DFT results

Within GLLB-SC, Zr₂TiPtS₈ in P2/m, no. 10 (+3.6% uniaxial strain parallel to [010]) is found to have a computed band gap of 0.91 eV.
TiNi6Al5 in Immm was studied in r2SCAN meta-GGA, where its nearest neighbours (Ni–Al) equals 2.49 Å and its nearest neighbours (Ti–Ni) equals 2.49 Å.